Computed values

With HSE06+D3(BJ), we obtain for BrHTeTi [R3m] a lowest optical phonon at the zone centre (negative if imaginary) of 115.8 cm⁻¹.
With DFT-PBEsol, we obtain for AsBi3Nb3Ta [Pmm2] ([010] axis strained uniaxially by +1.2%) a lowest optical phonon at the zone centre (negative if imaginary) of 42.20 cm⁻¹.
Calculations on RhY2 [R-3m] (lattice parameters set to La2Rh values) with DFT-r2SCAN (remark: doubtful: it relaxed to a cell whose proportions differ from the given one's by over 8%) yield a lowest optical phonon at the zone centre (negative if imaginary) of 111.8 cm⁻¹.
With DFT-PBEsol, we obtain for ordered CoAl0.75Ga0.25Ge [I4mm] a lowest optical phonon at the zone centre (negative if imaginary) of 116.4 cm⁻¹.
With DFT-PBEsol, we obtain for AlSb (aluminium antimonide) [P63/mmc] (+2% biaxial strain parallel to (0001), zero out-of-plane strain) a lowest optical phonon at the zone centre (negative if imaginary) of 99.43 cm⁻¹.
With PET-OMat-S (machine-learned potential), we obtain for PdSiZr [P-62m] a lowest optical phonon at the zone centre (negative if imaginary) of 91.64 cm⁻¹.
With DFT-HSE06, we obtain for CoGaHfOs [F-43m] a lowest optical phonon at the zone centre (negative if imaginary) of 185.4 cm⁻¹.
Calculations on AsRuTi [P-62m] with DFT-PBEsol yield a lowest optical phonon at the zone centre (negative if imaginary) of -54.46 cm⁻¹.
With DFT-r2SCAN, we obtain for CaBi2O6 [P-31m] a lowest optical phonon at the zone centre (negative if imaginary) of 74.30 cm⁻¹.
With r²SCAN+D3(BJ), we obtain for Sr2GeO4 (strontium orthogermanate) [P21/m] a lowest optical phonon at the zone centre (negative if imaginary) of -26.89 cm⁻¹, a mean electronic relative permittivity of 3.098 and a long-wavelength refractive index (mean over directions) of 1.760.
With DFT-r2SCAN, we obtain for CdSnSb2 [I-42d] (-2.4% biaxial strain in the (100) plane) a lowest optical phonon at the zone centre (negative if imaginary) of 31.27 cm⁻¹.
With EAM (force field), we obtain for Fe2NiW [P4/mmm] (pressurized to 7.5 GPa) (remark: doubtful: it relaxed to a cell whose proportions differ from the given one's by over 8%) a lowest optical phonon at the zone centre (negative if imaginary) of 120.2 cm⁻¹.
With PET-OMat-S (machine-learned potential), we obtain for Co2AlGe2 [P-3m1] a lowest optical phonon at the zone centre (negative if imaginary) of 139.7 cm⁻¹.
Calculations on O8Sc4Sn [C2/m] with DFT-r2SCAN yield a lowest optical phonon at the zone centre (negative if imaginary) of 105.5 cm⁻¹, a mean electronic relative permittivity of 3.809 and a long-wavelength refractive index (mean over directions) of 1.952.
With DFT-r2SCAN, we obtain for BiI6InRb2 [R-3] (lattice parameters set to Cs2InBiI6 values) a lowest optical phonon at the zone centre (negative if imaginary) of 22.49 cm⁻¹, a mean electronic relative permittivity of 5.436 and a long-wavelength refractive index (mean over directions) of 2.332.
Calculations on CLaSn [P4/nmm] with DFT-PBEsol yield a lowest optical phonon at the zone centre (negative if imaginary) of -43.16 cm⁻¹.
With SevenNet-0 (machine-learned potential), we obtain for ordered Ga0.25Al0.25In0.5Sb [Cm] a lowest optical phonon at the zone centre (negative if imaginary) of 40.07 cm⁻¹.
Calculations on CoPt2Al4 [R-3m] (+2.4% biaxial strain in the (0001) plane) with MACE-MPA-0 (machine-learned potential) yield a lowest optical phonon at the zone centre (negative if imaginary) of 62.89 cm⁻¹.
With vdW-DF3-opt2, we obtain for Al2Hf [P6/mmm] a lowest optical phonon at the zone centre (negative if imaginary) of 141.9 cm⁻¹.
With DFT-PBEsol, we obtain for In3N2P [I-4m2] a lowest optical phonon at the zone centre (negative if imaginary) of 70.19 cm⁻¹.
With MACE-MPA-0 (machine-learned potential), we obtain for Ti3RuAl2 [P4/mmm] a lowest optical phonon at the zone centre (negative if imaginary) of 94.35 cm⁻¹.
With DFT-r2SCAN, we obtain for CoRuSi3V [R3m] (+2% biaxial strain parallel to (0001), zero out-of-plane strain) a lowest optical phonon at the zone centre (negative if imaginary) of 146.8 cm⁻¹.
With DFT (LDA), we obtain for TiS (titanium(II) sulfide) [P63/mmc] (applied [11-20]–[1-100] shear of +3%) a lowest optical phonon at the zone centre (negative if imaginary) of 259.1 cm⁻¹.
With DFT-PBEsol, we obtain for A15 V3Au [Pm-3n] (+2.4% biaxial strain in the (001) plane, other dimensions held) a lowest optical phonon at the zone centre (negative if imaginary) of 73.03 cm⁻¹.
Calculations on scheelite-type lutetium vanadate ((110) biaxial strain, ε = +2.4%) with DFT-PBEsol yield a lowest optical phonon at the zone centre (negative if imaginary) of 98.95 cm⁻¹, a mean electronic relative permittivity of 5.261 and a long-wavelength refractive index (mean over directions) of 2.294.
Calculations on Heusler TiCo2Al [Fm-3m] with EAM (force field) yield a lowest optical phonon at the zone centre (negative if imaginary) of 171.8 cm⁻¹.
With PET-OMat-S (machine-learned potential), we obtain for CrNi4 [I4/m] a lowest optical phonon at the zone centre (negative if imaginary) of 201.2 cm⁻¹.
Calculations on B19 AuTi martensite ((100) biaxial strain, ε = -3%) with DFT-HSE06 yield a lowest optical phonon at the zone centre (negative if imaginary) of 82.32 cm⁻¹.
With MACE-MPA-0 (machine-learned potential), we obtain for Cl3CuNa2 [I4/mmm] a lowest optical phonon at the zone centre (negative if imaginary) of -76.72 cm⁻¹.
Calculations on BaO6RhTa [P312] with MACE-MPA-0 (machine-learned potential) yield a lowest optical phonon at the zone centre (negative if imaginary) of 65.00 cm⁻¹.
With DFT-r2SCAN, we obtain for CdNSc3 [Pm-3m] a lowest optical phonon at the zone centre (negative if imaginary) of 140.2 cm⁻¹.
With rVV10, we obtain for C10H12As2 [P-1] a lowest optical phonon at the zone centre (negative if imaginary) of 33.36 cm⁻¹.